DFT results

Al₂BiP (I4̄2d) by r2SCAN+rVV10 -> rms displacement along one axis at 298 K (Al) 0.100 Å, rms displacement along one axis at 298 K (Bi) 0.096 Å, rms displacement along one axis at 298 K (P) 0.091 Å
SrCoF₆ (R3̄m), ε_[11̄00] = +2.25%, uniaxial by r2SCAN -> lowest optical phonon at the zone centre (negative if imaginary) -40.61 cm⁻¹
NdAl₃Br₁₂ (P3₁21) by HSE06 (remark: 4f levels left out) -> calculated least direct gap 4.64 eV
Ca₅Ag₄Zn (100) (P4/mmm), terminated by 5 Ca over Ag₄Zn by r2SCAN -> work function 3.1 eV
BaCaRh₂N₂ (P4̄m2) by r2SCAN -> unscreened plasma energy of free electrons 4.91 eV, least unscreened plasma energy over polarisations 1.69 eV, plasmonic quality −ε1/ε2 at 633 nm 0.36, sunlight absorbed by an opaque piece 44 %, mean interband ε2 from 800 to 2500 nm 16
AgF (0001) (P6₃/mmc), terminated by half a plane of F over Ag, from the bulk band edges by HSE06 -> surface ionization energy 8.2 eV
MgHf₃B₈ (P6/mmm) by r2SCAN -> resistivity at 300 K 7 μΩ cm
C₆H₈Li₂O₄ (P1̄) by r2SCAN+rVV10 -> elastic constant (C45) -0.3 GPa, elastic constant (C46) 1.2 GPa, elastic constant (C56) -0.1 GPa
In₃GaB₂As₆ (P3m1) by MACE-MPA-0 (machine-learned potential) -> shear modulus (Hill average) 24.67 GPa, Young's modulus (Hill average) 65.71 GPa, elastic constant C11 97.40 GPa, elastic constant C12 48.61 GPa, elastic constant C13 41.08 GPa, elastic constant C33 133.2 GPa
HfTi2Te6 (P-31m) by r2SCAN+rVV10 (remark: metallic, and in good metals electrons carry most of the heat) -> bulk over shear modulus 1.49, longitudinal sound speed 2.91 km/s, transverse sound speed 1.73 km/s, mean sound speed 1.92 km/s, Debye temperature 187 K, minimum lattice thermal conductivity 0.38 W/(m K)
Ba₃MoO₆ (C2/m), missing oxygen atom (VO), atomic position 4i: 0.3, 0, 0.2 by r2SCAN with HSE06 band edges (remark: further charges may be stable; The perfect crystal gains by a distortion that a defect or a carrier set off in another calculation, so it is probably unstable at 0 K, and these numbers are for the undistorted form) -> unpaired electrons (charge +2) 0.00, unpaired electrons (charge +1) 1
AlSbSiS (P3m1) by r2SCAN+D3(BJ) -> lowest optical phonon at the zone centre (negative if imaginary) 75.85 cm⁻¹, mean lattice thermal conductivity at 300 K 22.27 W/(m K), lattice thermal conductivity across the c axis at 300 K 32.26 W/(m K), lattice thermal conductivity along the c axis at 300 K 2.297 W/(m K), mean lattice thermal conductivity at 300 K with a single isotope of each element 22.78 W/(m K)
AuSnAs (C2) by r2SCAN+rVV10 -> nearest neighbours (As–As) 2.46 Å, nearest neighbours (Au–As) 2.52 Å, nearest neighbours (Sn–As) 2.65 Å
MnAuO₃ (P2₁/m), at 300 kelvin by r2SCAN+U -> lattice thermal conductivity within one 100 nm grain (a) 7.7 W/(m K), lattice thermal conductivity within one 100 nm grain (b) 21 W/(m K), lattice thermal conductivity within one 100 nm grain (c) 9.8 W/(m K)
ordered Sn₀.₃₇₅Ge₀.₆₂₅ (Cm), +3% biaxial strain parallel to (001), zero out-of-plane strain by PBEsol -> lowest optical phonon at the zone centre (negative if imaginary) 42.22 cm⁻¹
CuScHfS₄ (Imma), missing copper atom (VCu), in the growth regime where the defect forms most readily by r2SCAN with HSE06 band edges -> formation energy with Fermi level in mid gap 0.29 eV